Computed values

Compound & Space group & Functional & Remark & Net moment [μB per formula unit] \\
\hline
orthorhombic FrNdCdPo$_{3}$ & Cmcm, #63 & r²SCAN+rVV10 & 4f moments left out & 0.00 \\
orthorhombic Fe$_{2}$Co$_{3}$Ni$_{3}$ & Pmmm, #47 & DFT (LDA) & another spin order may be lower & 11.26 \\
hcp TcH & - & DFT (r2SCAN) & - & 0.00 \\
tetragonal CuBe$_{2}$GaS$_{4}$ & I$\bar{4}$2m, #121 & PBE0 & - & 0.00 \\
orthorhombic Sm$_{2}$PtGe$_{3}$ & Pmm2, #25 & DFT (r2SCAN) & 4f moments left out & 0.00 \\
CdCl2-type NiCl2 & R-3m & DFT (LDA) & other calculations of this phase find no net moment & 2.00 \\
hexagonal CsLi$_{2}$W$_{3}$O$_{9}$ & P6/mmm, #191 & DFT (r2SCAN) & the magnetic order is undecided & 0.00 \\
tetragonal BiGa$_{2}$S$_{4}$ & P4/nnc, #126 & DFT (r2SCAN) & - & 0.00 \\
rhombohedral CoFe & R$\bar{3}$m, #166 & SCAN & - & 4.44 \\
cubic Mg$_{16}$HfSi$_{7}$O$_{32}$ & P$\bar{4}$3m, #215 & r²SCAN0 & - & 0.00 \\
monoclinic Nb$_{2}$Te$_{3}$ & C2/m, #12 & DFT (r2SCAN) & the magnetic order is undecided & 0.11 \\
ilmenite-type MnSnO$_{3}$ & - & DFT (r2SCAN) & - & 0.00 \\
Fe2Ni2AsP & R-3m & DFT (PBEsol) & another spin order may be lower & 1.09 \\
MnZr2N3 & Immm & DFT (r2SCAN) & - & 0.00 \\
trigonal Ni$_{8}$LiCu$_{3}$ & P$\bar{3}$m1, #164 & mBEEF & another spin order may be lower & 5.13 \\
tetragonal PdPt$_{8}$Pb & I4/mmm, #139 & DFT (r2SCAN) & - & 0.00 \\